Computed values

Compound  Symmetry  Method  Result
tetragonal Ag4Ti  I4/m, no. 87  DFT-r2SCAN  net moment per formula unit 0.00 μB
CuSO4  Pnma  DFT-r2SCAN  total magnetic moment per formula unit 0.00 μB